First-principles data

moly disilicide (#62) was studied in DFT (r2SCAN), where its unit-cell volume equals 169.2 Å³ and its number of atoms in the cell equals 12.
Within hybrid DFT (HSE06), BaMgCu2 (#166) is found to have a cell volume V (hexagonal axes) of 308.5 Å³ and a number of formula units Z of 3.
Within MACE-MPA-0 (machine-learned potential), MoRu3 (#194) is found to have a unit cell volume of 115.7 Å³, a number of atoms in the cell of 8 and a volume per atom of 14.46 Å³.
Within DFT (r2SCAN), MoAl (P63/mmc) is found to have a unit-cell volume (Z = 2) of 61.63 Å³.
Within DFT (r2SCAN), Sc3Mg2 (P4/mmm) is found to have a unit cell volume of 236.8 Å³ and a number of formula units Z of 2.
Within DFT (r2SCAN), SrAuZn2Ga (#107) is found to have a unit-cell volume (10 atoms) of 207.2 Å³ and a volume per atom of 20.72 Å³.
tantalum metal (#166) was studied in DFT (r2SCAN), where its cell volume (hexagonal axes) equals 167.2 Å³ and its number of atoms in the cell equals 9.
Within DFT (PBE), La3Au3Bi4 (#220) is found to have a volume of the unit cell (40 atoms) of 1138 Å³.